{"formula": "PbSb", "sg": "P-6m2", "xc": "LAK", "unit cell volume (2 atoms) [Å³]": 64.29, "volume per atom [Å³]": 32.15}
{"formula": "SrLaRh", "sg": "R-3m", "xc": "r²SCAN+rVV10", "unit cell volume (hexagonal axes, 18 atoms) [Å³]": 622.1, "volume per atom [Å³]": 34.56}
{"formula": "CeN2", "sg": "C2/c", "xc": "r2SCAN meta-GGA", "volume of the conventional unit cell [Å³]": 161.2, "number of formula units Z": 4}
{"formula": "Ga6P4SbAs", "sg": "C222", "xc": "DFT (PBEsol)", "cell volume (Z = 2) [Å³]": 522.7}